Calculated properties

SrMg2P2O8 [R-3], on the lattice of BaMg2P2O8
functional: r2SCAN+D4
softest optical mode frequency at q = 0 (negative if unstable): 47.96 cm⁻¹
one-third of the trace of the high-frequency dielectric tensor: 2.658
directionally averaged long-wavelength refractive index: 1.630
birefringence n<sub>∥</sub> − n<sub>⊥</sub> relative to the optic axis: 0.000

orthorhombic Si<sub>2</sub>(CN<sub>2</sub>)N<sub>2</sub> [No. 41]
functional: r2SCAN
ferroelectric switching barrier (upper bound): 248 meV atom⁻¹
upper limit on the depth of the polar energy well: 240 meV atom⁻¹
upper bound on the ideal switching field: 89.2 MV/cm
excess energy of the non-polar reference phase over the polar crystal: 248 meV atom⁻¹